Formula & Space group & Theory & Remark & Result \\
\hline
Cd$_{4}$PbS$_{3}$Se$_{2}$ & Imm2, orthorhombic & DFT-LDA & - & volume of the conventional unit cell 549.0 Å³; number of formula units Z 2; volume per atom 27.45 Å³ \\
GeHf$_{2}$N$_{4}$ & P2$_{1}$/m, monoclinic & MACE-MPA-0 (machine-learned potential) & - & volume of the conventional unit cell 206.5 Å³; number of atoms in the cell 14; volume per atom 14.75 Å³ \\
KNaNbO$_{6}$Ta & Pmmm, orthorhombic & DFT (PBEsol) & - & volume of the conventional unit cell 124.9 Å³; number of formula units Z 1; volume per atom 12.49 Å³ \\
Sr2Ca2Mg2P2BiSb & Cm & DFT (r2SCAN) & - & volume of the conventional unit cell (Z = 2) 581.4 Å³ \\
BNiTa & Cmcm, orthorhombic & DFT (PBEsol) & - & volume of the conventional unit cell (Z = 4) 130.5 Å³; volume per atom 10.87 Å³ \\
MnNi & R$\bar{3}$m, rhombohedral & DFT (PBE) & doubtful & volume of the conventional unit cell (hexagonal axes) 64.55 Å³; number of formula units Z 3 \\
1T-GeTe$_{2}$ & P$\bar{3}$m1, trigonal & rVV10 & - & volume of the conventional unit cell 88.11 Å³; number of formula units Z 1; volume per atom 29.37 Å³ \\
CGeSn$_{2}$ & Pmn2$_{1}$, orthorhombic & PET-MAD-S 1.6 (machine-learned potential) & - & volume of the conventional unit cell 172.0 Å³; number of atoms in the cell 8 \\
AlNbO$_{6}$Sr$_{2}$ & Fm$\bar{3}$m, cubic & DFT (r2SCAN) & - & volume of the conventional unit cell 472.4 Å³; number of atoms in the cell 40; volume per atom 11.81 Å³ \\
anatase-type O$_{2}$Zr & I4$_{1}$/amd, tetragonal & MACE-MPA-0 (machine-learned potential) & - & volume of the conventional unit cell (Z = 4) 179.9 Å³ \\
PtCu2 & Immm & PET-OMat-S (machine-learned potential) & - & volume of the conventional unit cell 79.32 Å³; number of atoms in the cell 6 \\
rock-salt AsSn & - & PET-MAD-S 1.6 (machine-learned potential) & - & volume of the conventional unit cell 191.2 Å³; number of formula units Z 4 \\
CK & F$\bar{4}$3m, cubic & PET-OMAD-S (machine-learned potential) & - & volume of the conventional unit cell (8 atoms) 265.8 Å³; volume per atom 33.23 Å³ \\
Mn3Si & Fm-3m & DFT (r2SCAN) & - & volume of the conventional unit cell (Z = 4) 179.8 Å³ \\
Cu$_{2}$MgSeSiTe$_{3}$ & Cm, monoclinic & hybrid DFT (HSE06) & - & volume of the conventional unit cell (Z = 2) 423.8 Å³; volume per atom 26.49 Å³ \\
Al$_{2}$O$_{4}$V & P4$_{1}$22, tetragonal & DFT (r2SCAN) & - & volume of the conventional unit cell 266.3 Å³; number of atoms in the cell 28 \\
GaLi$_{2}$Rh$_{4}$Zn & R$\bar{3}$m, rhombohedral & DFT (r2SCAN) & - & volume of the conventional unit cell (hexagonal axes, Z = 3) 307.4 Å³; volume per atom 12.81 Å³ \\
CdPb3Se3Te & R3m & DFT (PBEsol) & - & volume of the conventional unit cell (hexagonal axes, 24 atoms) 738.8 Å³; volume per atom 30.79 Å³ \\
As$_{3}$PS$_{6}$ & P2$_{1}$, monoclinic & r2SCAN+D3(BJ)-ATM & - & volume of the conventional unit cell (Z = 2) 473.8 Å³; volume per atom 23.69 Å³ \\
Nb$_{2}$S$_{3}$ & P2$_{1}$/m, monoclinic & r2SCAN+rVV10 & - & volume of the conventional unit cell 179.2 Å³; number of atoms in the cell 10; volume per atom 17.92 Å³ \\
K$_{2}$PbSSe & P2$_{1}$/m, monoclinic & DFT (PBEsol) & - & volume of the conventional unit cell 354.5 Å³; number of atoms in the cell 10 \\
AsGaIn$_{2}$Sb$_{2}$ & I$\bar{4}$m2, tetragonal & DFT-LDA & - & volume of the conventional unit cell 356.1 Å³; number of formula units Z 2 \\
Cr$_{3}$CuZn$_{4}$ & Im$\bar{3}$m, cubic & PET-OMat-S (machine-learned potential) & - & volume of the conventional unit cell 227.5 Å³; number of atoms in the cell 16 \\
CdHg$_{4}$SSe$_{4}$ & Imm2, orthorhombic & PET-OMat-S (machine-learned potential) & - & volume of the conventional unit cell 597.1 Å³; number of atoms in the cell 20; volume per atom 29.85 Å³ \\
As$_{2}$BGa & R3m, rhombohedral & SevenNet-l3i5 (machine-learned potential) & - & volume of the conventional unit cell (hexagonal axes) 222.6 Å³; number of atoms in the cell 12 \\
La2AgCuSi2 & P-6m2 & DFT (PBEsol) & - & volume of the conventional unit cell (Z = 1) 130.7 Å³; volume per atom 21.78 Å³ \\
Ba6PtAu2P & R3 & DFT (r2SCAN) & - & volume of the conventional unit cell (hexagonal axes) 1272 Å³; number of formula units Z 3 \\
Ba$_{2}$Bi$_{2}$F$_{2}$IrRh & P$\bar{4}$m2, tetragonal & DFT (PBEsol) & - & volume of the conventional unit cell 183.6 Å³; number of formula units Z 1 \\
Al$_{5}$As$_{2}$NP$_{2}$ & R3m, rhombohedral & PET-OMat-S (machine-learned potential) & - & volume of the conventional unit cell (hexagonal axes, 30 atoms) 590.7 Å³; volume per atom 19.69 Å³ \\
NaO$_{4}$ScZn$_{2}$ & R$\bar{3}$m, rhombohedral & DFT (r2SCAN) & - & volume of the conventional unit cell (hexagonal axes) 281.8 Å³; number of atoms in the cell 24 \\
Hf$_{2}$PTe & P6$_{3}$/mmc, hexagonal & DFT (r2SCAN) & - & volume of the conventional unit cell 167.0 Å³; number of atoms in the cell 8 \\
Al$_{2}$InSb$_{3}$ & Imm2, orthorhombic & PET-MAD-S 1.6 (machine-learned potential) & - & volume of the conventional unit cell (12 atoms) 374.4 Å³; volume per atom 31.20 Å³ \\